First-principles data

We ran r²SCAN on a (3 2 1) slab of columbium (No. 229) and found that its electron work function is 4.1 eV. In the lab, Nb (bcc, Im-3m) shows a work function of 4.3 eV.
We ran r²SCAN on the (110) surface of fluorite-type PtAl2 (Fm-3m) and found that its electron work function is 4.6 eV.
We ran GGA-PBE on the (11-20) surface of PtSeTe (P3m1) (9.8 Å film) and found that its electron work function is 4.7 eV.
We ran r2SCAN+rVV10 on the (103) surface of CsPt2P2 (I4/mmm) and found that its electron work function is 3.7 eV.